Task: estimate the r2SCAN meta-GGA result for YGe$_{2}$ [Cmcm].
Answer: bulk modulus 79 GPa

Task: estimate the r2SCAN meta-GGA result for LaIr3Ga4 [P4/mmm].
Answer: real part of the dielectric function at 633 nm -0.12 and Im(ε) at 633 nm 20